DFT results

Formula; Symmetry; System; Method; Lowest optical phonon at the zone centre (negative if imaginary) [cm⁻¹]
monoclinic Ca3Sn2PbTe6; C2/m; +1% (001) biaxial strain, out-of-plane dimension fixed; HSE06; -47.23